r2SCAN+rVV10 gives Y2Fe2BC in Imma a unit cell volume of 366.8 Å³, a number of atoms in the cell of 24 and a volume per atom of 15.28 Å³.
r2SCAN+rVV10 predicts that IrLiRb2H6 in Fm-3m has a unit cell volume of 532.8 Å³, a number of atoms in the cell of 40 and a volume per atom of 13.32 Å³.
r²SCAN gives NiPtCuGa in F-43m a unit cell volume (Z = 4) of 204.3 Å³.
r²SCAN predicts that Sc8Ni2In in C2/m has a unit cell volume (Z = 2) of 477.0 Å³.
GGA-PBEsol predicts that HfSnS4 in Cmmm has a unit cell volume (12 atoms) of 270.4 Å³.
r²SCAN gives CmNiSi3 in I4mm a unit cell volume of 159.4 Å³, a number of atoms in the cell of 10 and a volume per atom of 15.94 Å³.
vdW-DF-C09 gives Al2NP in Amm2 a unit cell volume (8 atoms) of 115.7 Å³.
HISS predicts that InGe2Sb in I-42d has a unit cell volume of 456.0 Å³, a number of atoms in the cell of 16 and a volume per atom of 28.50 Å³.
GGA-PBEsol predicts that AuPF6 in Fm-3m has a unit cell volume of 559.0 Å³ and a number of atoms in the cell of 32.
GGA-PBEsol gives ordered Mg0.75Zn0.25Te in Cmmm a unit cell volume of 404.8 Å³ and a number of atoms in the cell of 16.
EAM (force field) predicts that FeNi3 in C2/m has a unit cell volume of 88.46 Å³, a number of atoms in the cell of 8 and a volume per atom of 11.06 Å³.
r2SCAN+rVV10 gives AlNaS2 in I-42d a unit cell volume of 353.6 Å³, a number of formula units Z of 4 and a volume per atom of 22.10 Å³.
DFT-LDA gives Al2GaP2Sb in P3m1 a unit cell volume (Z = 1) of 134.7 Å³.
GGA-PBEsol gives Cd6S2Se3Te in Pm a unit cell volume (Z = 1) of 335.4 Å³ and a volume per atom of 27.95 Å³.
GGA-PBEsol gives Zn2HgSSe2 in Cm a unit cell volume of 277.4 Å³ and a number of atoms in the cell of 12.
r2SCAN+rVV10 predicts that BaMnAlIn2 in P4/mmm has a unit cell volume of 122.5 Å³ and a number of atoms in the cell of 5.